DFT results

At the DFT-PBEsol level, LuS (Fm-3m) (in the unit cell of ScS) shows a mean NN distance of 2.573 Å and a mean bond length between the Lu site and its 6 nearest neighbours of 2.573 Å. At the DFT-PBEsol level, a (001)-oriented film of PtAs2 (~11 Å thick, outermost As replaced by P) shows a mean NN distance of 2.452 Å, a thickness between the outermost atoms of 9.405 Å and a substituent–host nearest-neighbor distance in the film of 2.302 Å. According to DFT-PBEsol, TiNiGe (F-43m) (on the lattice of TiNiSn) has a mean NN distance of 2.542 Å and a mean bond length between the Ge site and its 4 nearest neighbours of 2.542 Å. According to DFT-r2SCAN, TiAlN2 (P4/nmm) (in the unit cell of ScAlN2) has a mean NN distance of 2.057 Å and a mean bond length between the Ti site and its 6 nearest neighbours of 2.187 Å. At the DFT-PBEsol level, the (100) surface plane of In2Ga3As5 (C2) (4.6 Å slab) shows a mean NN distance of 2.582 Å, a film thickness t from the outermost nuclear positions of 3.556 Å and a shortest nearest-neighbor distance of 2.499 Å. According to DFT-PBEsol, SnSi7 (P-4m2) (on the lattice of GeSi7) has a mean NN distance of 2.343 Å and a mean bond length between the Sn site and its 4 nearest neighbours of 2.492 Å. At the DFT-PBE level, the (110) surface of rock-salt ZrN (Fm-3m) (11.4 Å film) shows a mean NN distance of 2.222 Å, a film thickness t from the outermost nuclear positions of 9.549 Å and a shortest nearest-neighbor distance of 2.167 Å. According to DFT-r2SCAN, the (001) surface plane of Nb2MoSi6 (C222) (19.6 Å slab) has a mean NN distance of 2.550 Å, a film thickness t from the outermost nuclear positions of 17.43 Å and a shortest nearest-neighbor distance of 2.526 Å. At the DFT-PBEsol level, WC-type TaN (uniaxially strained by +2.25% along [1-100], zero transverse strain) shows a mean NN distance of 2.224 Å, a shortest Ta–X distance (X in the first shell) of 2.224 Å and a maximum first-shell bond length around tantalum of 2.243 Å. At the DFT-PBEsol level, the (001) surface plane of pyrite FeSe2 (8.6 Å slab) (remark: doubtful) shows a mean NN distance of 2.284 Å, a film thickness t from the outermost nuclear positions of 7.056 Å and a shortest nearest-neighbor distance of 2.244 Å. According to DFT-PBEsol, ScYN2 (R3m) (in the unit cell of ScInN2) has a mean NN distance of 2.078 Å and a mean bond length between the Y site and its 4 nearest neighbours of 2.175 Å. According to DFT-PBEsol, SrAs (P-62m) (in the unit cell of SrP) has a mean NN distance of 2.793 Å and an average distance from the As site to the atoms in its nearest-neighbour shell of 2.526 Å.